Simulation summary

Crystal; Symmetry; Theory; Result
orthorhombic VCu3O6; Cmc2_1; r2SCAN; "hole effective mass along a 2.9 m₀; c-axis hole effective mass 3.0 m₀"
rhombohedral IrCaSr3O6; R-3c; r2SCAN; "mh* (ab plane) 3.0 m₀; c-axis hole effective mass 2.2 m₀"
BaAg6Te4; Cm; r²SCAN+rVV10; "hole mass along the b-axis 0.13 m₀; valence-band hole effective mass at an angle of 5° to c 0.77 m₀; effective mass of holes at 5° to the bc-plane normal 1.2 m₀"
rhombohedral SnBaF4; R-3m; r2SCAN; mh* (ab plane) 2.5 m₀
tetragonal Cs2SiIBr5; I4mm; r²SCAN+rVV10; "mh* (ab plane) 2.0 m₀; c-axis hole effective mass 0.84 m₀"
Tl4CrI6; P4/mnc; r²SCAN+U+rVV10; "mh* (ab plane) 7.2 m₀; c-axis hole effective mass 9.8 m₀"
rhombohedral NpY3K4S8; R-3m; r²SCAN+rVV10; "mh* (ab plane) 1.5 m₀; c-axis hole effective mass 33 m₀"
rhombohedral Bi2HgK2Cs2; R-3m; r²SCAN+rVV10; "mh* (ab plane) 1.7 m₀; c-axis hole effective mass 1.0 m₀"
monoclinic CoV2O10P2; P2_1/c; r²SCAN+U; hole mass along the b-axis 37 m₀
monoclinic TaAlCaO5; P2_1/c; r2SCAN; "mh* at 2° from [10−1] 2.2 m₀; mh* at 6° from [101] 2.6 m₀; hole mass along the b-axis 7.3 m₀"
AgAsBr4; C2/c; r²SCAN+rVV10; "hole eff. mass (4° from ab-plane normal) 0.27 m₀; hole mass along the b-axis 1.3 m₀; m* of holes at 4° from the a-axis 2.2 m₀"
monoclinic ThCu2Cs2Te4; C2/m; r²SCAN+rVV10; "hole mass along the b-axis 0.30 m₀; hole effective mass along a 1.4 m₀"
triclinic MoAgF6; P-1; r²SCAN+U; "mh* at 12° from [1−11] 1.7 m₀; mh* at 21° from [11−1] 3.1 m₀; mh* at 7° from [1−1−1] 14 m₀"
tetragonal In3CuSb2Te2; P-4m2; r²SCAN+rVV10; "mh* (ab plane) 0.57 m₀; c-axis hole effective mass 0.58 m₀"
triclinic NpCeNa2Br8; P-1; r²SCAN+U; mh* at 4° from [110] 11 m₀
monoclinic PS; P2_1/c; r²SCAN+rVV10; "hole mass along the b-axis 0.79 m₀; hole effective mass perpendicular to the bc plane 1.4 m₀; c-axis hole effective mass 3.7 m₀"